AM05 run on Ca2AlCrF10 in P-1 (remark: another spin order may be lower) finished: magnetic moment = 3.00 μB/formula unit
DFT (r2SCAN) run on Sc4O5 in I4/m finished: net moment = 0.00 μB/formula unit
hybrid DFT (HSE06) run on defect chalcopyrite CdGa2S4 finished: total spin moment = 0.00 μB per formula unit
r2SCAN+U run on SrCuF4 in I4/mcm finished: net magnetic moment = 0.00 μB per formula unit
DFT (r2SCAN) run on Zr12TiSn3O32 in I-43m finished: net magnetic moment = 0.00 μB/formula unit
DFT-PBEsol run on Fe2Ni3Ge in P-3m1 (remark: doubtful: the cells may differ in a second way, such as a distortion that only some of them made, so their differences needn't come from the stated change; another spin order may be lower) finished: net magnetic moment = 5.88 μB per formula unit
DFT (r2SCAN) run on PtPdNi2 in R-3m (remark: another spin order may be lower) finished: magnetic moment per formula unit = 1.97 μB
PBEsol+SOC run on EuSe2 in Immm (remark: another spin order may be lower) finished: total magnetic moment per formula unit = 5.98 μB
DFT-PBE run on EuS in Fm-3m finished: magnetic moment = 6.92 μB/formula unit
PBE+U run on HgMnSbO4 in P4_322 (remark: another spin order may be lower) finished: total spin moment per formula unit = 4.70 μB
DFT (r2SCAN) run on KSr3Pb3Cl13 in R3 finished: net moment per formula unit = 0.00 μB
DFT (r2SCAN) run on Sr3BiCoO6 in R-3c finished: magnetic moment = 0.00 μB per formula unit
rev-vdW-DF2 run on Zr8WMo15O64 in Cm finished: net magnetic moment = 0.00 μB/formula unit
r2SCAN+D4 run on tongbaite (Cr3C2) (remark: in its own antiferromagnetic order) finished: net magnetic moment = 0.00 μB/formula unit
optPBE-vdW run on Fe4Co2SiGe in P-4m2 finished: net moment = 9.92 μB/formula unit
DFT (r2SCAN) run on ZrOsSn in P-62m finished: magnetic moment = 0.00 μB/formula unit